Simulation summary

r2SCAN+U run on SrCaFe2O5 (#5) finished: energy above competing phases = 0 meV/atom
r2SCAN meta-GGA run on NaSrNi2N2 (#115) finished: density = 4.64 g/cm³, energy above competing phases = 56 meV/atom, cohesive energy = 3.96 eV/atom, states at Fermi level = 0.36 per eV per atom
r2SCAN meta-GGA run on LiScTiO4 (#91) finished: density = 3.45 g/cm³, cohesive energy = 6.38 eV/atom
GGA-PBEsol run on MoW2N3 (#139) finished: calculated band gap = 0.00 eV
r2SCAN+rVV10 run on CuCoP2S6 (#163) finished: density = 3.41 g/cm³, energy above competing phases = 46 meV/atom, cohesive energy = 3.78 eV/atom
r2SCAN meta-GGA run on ScLiGe (#186) finished: density of states within about 0.2 eV of the Fermi level = 0.191 states/eV per atom
GGA-PBEsol run on CaMgS2 (#123) finished: hole mass (harmonic mean over directions) = 0.438 m_e, highest zone-centre vibration of the computed cell = 321.3 cm⁻¹, energy of mixing from CaS and MgS in the Fm-3m structure = 71.15 meV/atom
GW (G0W0 from PBE) run on MgHgS2 (P-4m2), -1% uniaxial strain along [001] finished: calculated smallest direct gap = 1.971 eV
GGA-PBEsol run on CaGeN2 (#166) finished: volume = 17.2 Å³/atom
r2SCAN meta-GGA run on PdZrF6 (R-3) finished: volume = 15.4 Å³/atom
r2SCAN meta-GGA run on Sr3CdTa2O9 (#164) finished: hole mass in the heaviest direction = 0.91 mₑ, holes' distance to the next band at their edge = 0.10 eV, electrons' least distance to the next band, among the states near their edge = 0.20 eV, holes' least distance to the next band, among the states near their edge = 0.00 eV
r2SCAN meta-GGA run on TaVWC2 (#160) finished: density of states within about 0.2 eV of the Fermi level = 0.591 states/eV per atom, shear modulus (Hill average) = 155.5 GPa, Young's modulus (Hill average) = 397.4 GPa, elastic constant C11 = 499.8 GPa, elastic constant C12 = 146.9 GPa, elastic constant C13 = 225.6 GPa
GGA-PBE run on 6 nm thick TiN with Σ5(210) grain boundaries decorated with both Zr and F finished: boundary energy = 0.038 J/m²
HSE06 hybrid DFT run on Bi2RuFeO6 (#123) finished: magnetic moment = 0.63 μB/atom
r2SCAN+rVV10 run on Hg3In2Te5Br2 (Imm2) finished: density = 6.32 g/cm³, energy above competing phases = 32 meV/atom, cohesive energy = 2.32 eV/atom
r2SCAN meta-GGA run on SnGe3Se4 (#12), +0.5% biaxial strain parallel to (001) finished: lattice constant a = 13.47 Å, lattice constant b = 4.055 Å, lattice constant c = 7.060 Å, density = 5.711 g/cm³, mean distance to the nearest neighbour = 2.752 Å, shortest distance from Sn to its first shell of neighbours = 2.957 Å
GGA-PBEsol run on TaVC2 (#187) (remark: doubtful) finished: resistivity from phonons at 300 K (in the basal plane) = 73.26 μΩ cm, resistivity from phonons at 300 K (along c) = 179.1 μΩ cm, electron-phonon coupling constant λ = 2.003, electrons' mean free path at 300 K = 0.864 nm
r2SCAN meta-GGA run on ScMnCo2C (#123) finished: density = 6.06 g/cm³, cohesive energy = 5.03 eV/atom, states at Fermi level = 0.55 per eV per atom
PBE+U run on NiZrTa2O8 (#3) finished: largest spin moment on one atom = 1.810 μB
GGA-PBE run on diamond cubic Si (Fd-3m) (remark: doubtful) finished: mean linear thermal expansion coefficient at 300 K = 3.035 10⁻⁶/K [experimental value: linear thermal expansion coefficient = 2.7 10⁻⁶/K (polycrystal, 298 K, polysilicon)]
GGA-PBEsol run on Cs3SrCl5 (Cm) (remark: without LO-TO splitting) finished: highest zone-center phonon = 183 cm-1
HSE06@PBE run on InGaAl2O6 (#146), +1.5% biaxial strain parallel to (0001) finished: calculated smallest direct gap = 4.780 eV
HSE06@PBE run on SnSiO4 (#7) finished: calculated smallest direct gap = 5.192 eV
r2SCAN meta-GGA run on CaAcBC2 (#11) finished: volume = 17.7 Å³/atom